According to r2SCAN meta-GGA, Hf4InGeN2 [P-6m2, No. 187] has a Hf–N nearest-neighbor distance of 2.24 Å, a Hf–Ge nearest-neighbor distance of 2.81 Å and a Hf–In nearest-neighbor distance of 3.08 Å. At the r2SCAN meta-GGA level, Na4SrCl6 [Cmcm, No. 63] shows a Na–Cl nearest-neighbor distance of 2.74 Å and a Sr–Cl nearest-neighbor distance of 2.88 Å. According to r2SCAN meta-GGA, ScRh2 [Fd-3m, No. 227] has a nearest-neighbour Rh–Rh distance of 2.58 Å and a Sc–Rh nearest-neighbor distance of 3.02 Å. According to r²SCAN+rVV10, Sr3As2 [Pnma, No. 62] has a Sr–As nearest-neighbor distance of 3.05 Å. At the r2SCAN meta-GGA level, SrN [C2/m] shows a nearest-neighbour N–N distance of 1.24 Å and a Sr–N nearest-neighbor distance of 2.54 Å. According to r2SCAN meta-GGA, LiSr2CuP2 [P-6m2, No. 187] has a Cu–P nearest-neighbor distance of 2.44 Å, a Li–P nearest-neighbor distance of 2.44 Å and a Sr–P nearest-neighbor distance of 3.20 Å. At the r²SCAN+rVV10 level, C18H12N6 [P-1] shows a C–H nearest-neighbor distance of 1.08 Å and a C–N nearest-neighbor distance of 1.33 Å. At the r²SCAN+rVV10 level, Bi2CdF12 [P-1, No. 2] shows a Bi–F nearest-neighbor distance of 1.96 Å and a Cd–F nearest-neighbor distance of 2.21 Å. According to r²SCAN+U, Rb2TlCeCl6 [P21/c, No. 14] has a Ce–Cl nearest-neighbor distance of 2.76 Å, a Tl–Cl nearest-neighbor distance of 3.15 Å and a Rb–Cl nearest-neighbor distance of 3.28 Å. At the r²SCAN+rVV10 level, K2PbBi2 [C2/m, No. 12] shows a nearest-neighbour Bi–Bi distance of 3.07 Å, a Pb–Bi nearest-neighbor distance of 3.11 Å and a K–Bi nearest-neighbor distance of 3.58 Å. At the r2SCAN meta-GGA level, Sc2FeSnC [P4/mmm, No. 123] shows a Fe–C nearest-neighbor distance of 1.95 Å, a Sc–C nearest-neighbor distance of 2.30 Å and a Sc–Sn nearest-neighbor distance of 3.02 Å. At the r2SCAN meta-GGA level, AgGaAl4 [P21/m, No. 11] shows a Ga–Al nearest-neighbor distance of 2.79 Å, an Ag–Al nearest-neighbor distance of 2.81 Å and a nearest-neighbour Al–Al distance of 2.81 Å. According to r²SCAN+rVV10, K2Ba3Cu2Sb2S10 [C2/m] has a nearest-neighbour S–S distance of 2.15 Å, a Cu–S nearest-neighbor distance of 2.25 Å, a Sb–S nearest-neighbor distance of 2.43 Å, a Ba–S nearest-neighbor distance of 3.17 Å and a K–S nearest-neighbor distance of 3.31 Å. At the r2SCAN meta-GGA level, RhIrGe2 [Pmn21, No. 31] shows an Ir–Ge nearest-neighbor distance of 2.48 Å and a Rh–Ge nearest-neighbor distance of 2.48 Å. At the r2SCAN meta-GGA level, Mn3B4 [Immm, No. 71] shows a nearest-neighbour B–B distance of 1.71 Å and a Mn–B nearest-neighbor distance of 2.16 Å. According to r²SCAN+U, AgCrPuO6 [P-31c] has a Cr–O nearest-neighbor distance of 1.94 Å, a Pu–O nearest-neighbor distance of 2.02 Å and an Ag–O nearest-neighbor distance of 2.31 Å. At the r2SCAN meta-GGA level, Ba2Sc2(B2O5)(BO3)2 [C2/c, No. 15] shows a B–O nearest-neighbor distance of 1.35 Å, a Sc–O nearest-neighbor distance of 2.06 Å and a Ba–O nearest-neighbor distance of 2.71 Å. At the r2SCAN meta-GGA level, Mg6Ni16As7 [Fm-3m, No. 225] shows a Ni–As nearest-neighbor distance of 2.33 Å and a Mg–Ni nearest-neighbor distance of 2.74 Å. According to r2SCAN meta-GGA, Li2Sc2NiPdPb2 [P-4m2, No. 115] has a Li–Pb nearest-neighbor distance of 2.77 Å, a Ni–Pb nearest-neighbor distance of 2.77 Å, a Li–Sc nearest-neighbor distance of 2.79 Å and a Sc–Pd nearest-neighbor distance of 2.83 Å. According to r2SCAN meta-GGA, K2IrCl5·H2O [Pnma, No. 62] has an O–H nearest-neighbor distance of 0.98 Å, an Ir–O nearest-neighbor distance of 2.08 Å, a H–Cl nearest-neighbor distance of 2.13 Å, an Ir–Cl nearest-neighbor distance of 2.33 Å and a K–Cl nearest-neighbor distance of 3.21 Å. At the r²SCAN+rVV10 level, K2SnBr6 [P21/c, No. 14] shows a Sn–Br nearest-neighbor distance of 2.62 Å and a K–Br nearest-neighbor distance of 3.30 Å. At the r2SCAN meta-GGA level, Na2BeGeS4 [I-4, No. 82] shows a Be–S nearest-neighbor distance of 2.12 Å, a Ge–S nearest-neighbor distance of 2.23 Å and a Na–S nearest-neighbor distance of 2.76 Å. At the r2SCAN meta-GGA level, SrAcNpN4 [I4mm] shows a Np–N nearest-neighbor distance of 2.01 Å, an Ac–N nearest-neighbor distance of 2.54 Å and a Sr–N nearest-neighbor distance of 2.59 Å. At the r2SCAN meta-GGA level, Y6FeSn2 [P-62m] shows an Y–Fe nearest-neighbor distance of 2.93 Å and an Y–Sn nearest-neighbor distance of 3.18 Å.